Simulation summary

Calculations on B6Nb5 (Cmmm) with r²SCAN yield a Drude plasma frequency of 5.0 eV, a vF,rms of 0.63 ×10⁶ m/s, a Fermi-level density of states g(EF) summed over spin of 0.27 per eV per atom, an electron-phonon interaction constant λel-ph of 0.33, a transport e-ph coupling strength (λtr) of 0.34 and a median phonon energy weighted by α_tr²F(ω)/ω of 30 meV. Calculations on Au2InPd5 (I4/mmm) with r²SCAN yield a Drude plasma frequency of 4.3 eV, a vF,rms of 0.51 ×10⁶ m/s, an Allen–Dynes logarithmically averaged phonon energy of 10 meV, an Allen–Dynes root-mean-square phonon frequency ω2 of 13 meV, a λ⟨ω²⟩ of 25 meV² and a phonon energy at which the cumulative electron-phonon coupling λ(ω) reaches half its total of 11 meV. Calculations on B2Mo2Ni (Immm) with r²SCAN yield a Drude plasma frequency of 3.4 eV, a vF,rms of 0.37 ×10⁶ m/s, an Allen–Dynes logarithmically averaged phonon energy of 30 meV, an Allen–Dynes root-mean-square phonon frequency ω2 of 38 meV, a λ⟨ω²⟩ of 360 meV² and a phonon energy at which the cumulative electron-phonon coupling λ(ω) reaches half its total of 27 meV. Calculations on BiCa (P63/mmc) with r²SCAN yield a Drude plasma frequency of 4.7 eV, a vF,rms of 1.07 ×10⁶ m/s, a Fermi-level density of states g(EF) summed over spin of 0.26 per eV per atom, an electron-phonon interaction constant λel-ph of 0.40, a transport e-ph coupling strength (λtr) of 0.83 and a median phonon energy weighted by α_tr²F(ω)/ω of 6.2 meV.